Simulation summary

r2SCAN meta-GGA gives Pt2CoHfSi4 (Pm) a unit-cell volume of 119.0 Å³, a number of atoms in the cell of 8 and a volume per atom of 14.88 Å³.
r2SCAN meta-GGA predicts that millerite (NiS) (R3m) has a unit-cell volume (hexagonal axes) of 249.7 Å³, a number of atoms in the cell of 18 and a volume per atom of 13.87 Å³.
GGA-PBE predicts that zinc-blende tin antimonide has a conventional cell volume (Z = 4) of 330.3 Å³.
GGA-PBE gives ZnCdSiS4 (Imma) a cell volume V of 557.4 Å³ and a number of formula units Z of 4.
r2SCAN meta-GGA predicts that SnCa4O5 (P21/c) has a unit cell volume of 633.2 Å³ and a number of atoms in the cell of 40.
r²SCAN+U gives DyV2O4 (I41md) a cell volume V (28 atoms) of 342.4 Å³ and a volume per atom of 12.23 Å³.
r2SCAN meta-GGA gives perovskite calcium iridate a unit cell volume of 227.7 Å³ and a number of atoms in the cell of 20.
HSE06 hybrid DFT predicts that Al2NbC2 (R-3m) has a volume of the conventional unit cell (hexagonal axes) of 176.7 Å³ and a number of atoms in the cell of 15.
r²SCAN+rVV10 gives YLuN2 (P4/mmm) a conventional cell volume (Z = 1) of 55.52 Å³.
OFR2 gives FeLu3Sb (Pm-3m) a volume of the unit cell (Z = 1) of 119.6 Å³.
r2SCAN meta-GGA gives ordered Cd0.25Zn0.75Se0.75Te0.25 (R3m) a conventional cell volume (hexagonal axes) of 615.3 Å³, a number of atoms in the cell of 24 and a volume per atom of 25.64 Å³.
r2SCAN meta-GGA predicts that lithium aluminum disulfide (I-42d) has a unit cell volume of 318.7 Å³, a number of formula units Z of 4 and a volume per atom of 19.92 Å³.